Q: What does PET-OMAD-S (machine-learned potential) give for AlGaSb2 (aluminum gallium antimonide) [P-4m2]?
A: The cell volume V is 115.3 Å³, the number of formula units Z is 1 and the volume per atom is 28.83 Å³.

Q: What does r²SCAN+rVV10 give for Sr5GeTe3 [Cmcm]?
A: The unit cell volume is 1364 Å³ and the number of formula units Z is 4.

Task: estimate the BEEF-vdW result for Sr2FeInO5 (strontium iron indium oxide) [Ima2].
Answer: cell volume V 551.5 Å³ and number of formula units Z 4

Task: estimate the GGA-PBEsol result for Hf3Zr3SiC2N3 [Cm].
Answer: unit cell volume 313.6 Å³ and number of formula units Z 2

Task: estimate the r2SCAN meta-GGA result for Ca2CoZnN [P4/mmm].
Answer: volume of the conventional unit cell 89.65 Å³, number of formula units Z 1 and volume per atom 17.93 Å³

Q: What does r²SCAN+D3(BJ) give for LiH2N [C2/c]?
A: The unit cell volume (Z = 4) is 127.1 Å³.

Task: estimate the r2SCAN meta-GGA result for Sc15VRu8OsPt7 [R3m].
Answer: conventional cell volume (hexagonal axes, Z = 3) 1590 Å³ and volume per atom 16.56 Å³

Q: What does PET-OMAD-S+D3(BJ) (machine-learned potential) give for Cd3SeTe2 [P3m1]?
A: The volume of the conventional unit cell is 372.0 Å³, the number of formula units Z is 2 and the volume per atom is 31.00 Å³.

Task: estimate the r2SCAN meta-GGA result for intermetallic CaPdIn [P-62m].
Answer: unit cell volume 202.6 Å³, number of formula units Z 3 and volume per atom 22.51 Å³

Q: What does r²SCAN+rVV10 give for InTe5 (indium telluride) [Cm]?
A: The unit cell volume is 375.4 Å³ and the number of atoms in the cell is 12.

Q: What does GGA-PBE give for MoReC2Se2 [P2/m]?
A: The conventional cell volume is 96.15 Å³, the number of formula units Z is 1 and the volume per atom is 16.02 Å³.

Task: estimate the rVV10 result for PdSeS [P21/c].
Answer: conventional cell volume (Z = 4) 255.4 Å³

Q: What does r2SCAN meta-GGA give for ScPd6Te [P4/mmm]?
A: The unit cell volume (Z = 1) is 129.5 Å³.

Task: estimate the DFT-LDA result for ordered Al0.25In0.75Sb [P-43m].
Answer: unit cell volume 254.5 Å³ and number of atoms in the cell 8

Task: estimate the r2SCAN meta-GGA result for intermetallic Au2MnAl [P4/mmm].
Answer: volume of the unit cell 64.48 Å³, number of formula units Z 1 and volume per atom 16.12 Å³

Task: estimate the GGA-PBEsol result for SrIr4In6 [I-42m].
Answer: unit-cell volume 479.0 Å³, number of atoms in the cell 22 and volume per atom 21.77 Å³

Q: What does PET-OMat-S (machine-learned potential) give for ordered AgMnAs0.5Sb0.5 [P4mm]?
A: The cell volume V is 112.6 Å³ and the number of atoms in the cell is 6.

Task: estimate the vdW-DF-cx result for chalcopyrite MgSiN2.
Answer: conventional cell volume 173.7 Å³ and number of atoms in the cell 16

Task: estimate the r2SCAN meta-GGA result for intermetallic ScTaMo4 [C2/m].
Answer: volume of the unit cell 201.2 Å³ and number of atoms in the cell 12

Q: What does PET-MAD-S 1.6+D3(BJ) (machine-learned potential) give for InAlSbAs [R3m]?
A: The unit cell volume (hexagonal axes) is 341.2 Å³, the number of atoms in the cell is 12 and the volume per atom is 28.44 Å³.

Task: estimate the BLYP result for In2Al4AsSb5 [P3m1].
Answer: cell volume (Z = 1) 393.8 Å³ and volume per atom 32.82 Å³

Task: estimate the HISS result for intermetallic HfPt [P4/nmm].
Answer: cell volume 75.65 Å³, number of atoms in the cell 4 and volume per atom 18.91 Å³

Task: estimate the MACE-MPA-0 (machine-learned potential) result for Eu2InAl3 [R-3m].
Answer: unit cell volume (hexagonal axes, 18 atoms) 420.9 Å³

Q: What does r2SCAN meta-GGA give for Ni4Ta2O9 (nickel tantalum oxide) [P-3c1]?
A: The unit cell volume (30 atoms) is 314.7 Å³.

Task: estimate the r2SCAN meta-GGA result for intermetallic La3GdPt4Bi4 [P-43m].
Answer: unit cell volume (Z = 1) 327.5 Å³

Task: estimate the HSE06 hybrid DFT result for Fe4Cd3Ge [P4/mmm] (remark: doubtful: it relaxed to a cell whose proportions differ from the given one's by over 8%).
Answer: volume of the unit cell (Z = 1) 132.2 Å³

Q: What does rigid-ion Morse (force field) give for ordered Sr0.5Ca0.5TiO3 [I-42m]?
A: The volume of the unit cell (20 atoms) is 234.1 Å³ and the volume per atom is 11.70 Å³.

Q: What does r²SCAN+rVV10 give for CuAlTe2 (copper aluminum telluride) [I-42d]?
A: The unit-cell volume (Z = 4) is 432.3 Å³ and the volume per atom is 27.02 Å³.

Q: What does r2SCAN meta-GGA give for NaTl2BiF6 (sodium thallium bismuth fluoride) [Fm-3m]?
A: The volume of the unit cell (40 atoms) is 717.6 Å³.

Task: estimate the SevenNet-0 (machine-learned potential) result for VTaGe2Si2 [C2].
Answer: cell volume (Z = 2) 178.4 Å³ and volume per atom 14.87 Å³

Q: What does CHGNet 0.3.0 (machine-learned potential) give for Pb4SnSeTe4 [Imm2]?
A: The unit cell volume is 677.7 Å³ and the number of atoms in the cell is 20.

Q: What does GGA-PBEsol give for Nb2V3N5 (niobium vanadium nitride) [P-6m2]?
A: The volume of the unit cell is 93.27 Å³ and the number of atoms in the cell is 10.